DFT results

PBEsol+DMFT gives Co₃In₂Ge₂ (space group Immm, orthorhombic) an electronic heat capacity coefficient γ of 16.345 mJ/(mol K²). PBEsol+DMFT gives MgTiZn (space group P4/nmm, tetragonal) an electronic heat capacity coefficient γ of 5.481 mJ/(mol K²). PBEsol+DMFT predicts that MgLaNi₂P₂ (space group P3̄m1, trigonal) has an electronic heat capacity coefficient γ of 8.322 mJ/(mol K²). PBEsol+DMFT predicts that Ru4FeAl3 (space group P4/mmm) (-0.75% uniaxial strain along [001]) has an electronic heat capacity coefficient γ of 23.440 mJ/(mol K²). PBEsol+DMFT gives Sc₂NiGa (space group P4/mmm, tetragonal) an electronic heat capacity coefficient γ of 6.072 mJ/(mol K²). PBEsol+DMFT predicts that Ta₄CrW₃N₄ (space group I4mm, tetragonal) has an electronic heat capacity coefficient γ of 9.40 mJ/(mol K²). PBEsol+DMFT gives Zr₆PtPd (space group Pm3̄, cubic) an electronic heat capacity coefficient γ of 24.160 mJ/(mol K²). PBEsol+DMFT predicts that spinel ZnTi₂O₄ (+1% equibiaxial strain in (111)) has an electronic heat capacity coefficient γ of 26.012 mJ/(mol K²).